Computed values

The (102) surface of Cu3Se2 (space group P-421m) was studied in DFT (r2SCAN), where its surface formation energy equals 0.42 J/m2.